Calculated properties

Mg3Al2P4 (C2/c) by optB86b-vdW -> median optical transition energy 4.330 eV
ZrSnS4 (C2/m) by r²SCAN+rVV10 -> median optical transition energy 4.998 eV
LiZrPtGa (F-43m) by TASK -> median optical transition energy 3.788 eV
BaZnO2 (P4/nmm) by mBJ -> median optical transition energy 9.282 eV
Al4As3Sb (I212121) by HSE06 -> median optical transition energy 5.027 eV, ΔE relative to the P-4m2 configuration -3.427 meV atom⁻¹
RuO4 (C2/c), uniaxial strain ∥ [100]: -0.75% by rev-vdW-DF2 -> median optical transition energy 4.298 eV, strain energy Es 0.030 meV atom⁻¹, uniaxial stress (tension positive) -0.211 GPa
ZrW2O8 (C2/c) by HSE06 -> median optical transition energy 8.680 eV
Na2CdBr4 (Cmmm) by mTASK -> median optical transition energy 11.86 eV
Ruddlesden–Popper K3Cd2F7 (I4/mmm) by r2SCAN -> median optical transition energy 14.56 eV
K2Na2SSe (P4mm) by AK13 -> median optical transition energy 8.511 eV
ScB4N5 (Imm2) by mTASK -> median optical transition energy 9.935 eV
Sr2MgSe3 (Immm), on the lattice of Ca2MgSe3 by WC -> median optical transition energy 5.737 eV
NaHSe (P4/nmm) by M06-HF -> median optical transition energy 12.33 eV
HgCN2 (P21/c), -1% biaxial strain in the (001) plane by rev-vdW-DF2 -> median optical transition energy 5.878 eV, strain energy Es 0.838 meV atom⁻¹, average in-plane stress (tensile positive) -0.795 GPa
LaYAl2O6 (P4/mmm), 1/1 superlattice by evGW0@r²SCAN -> median optical transition energy 11.08 eV